DFT results

formula  symmetry  theory  result
Pb31CoSe32  P4/mmm  r²SCAN+rVV10  unit-cell volume (Z = 2) 3660 Å³
tritantalum pentanitride (Ta3N5)  #63  PET-OMat-S (machine-learned potential)  conventional cell volume (Z = 4) 416.5 Å³; volume per atom 13.02 Å³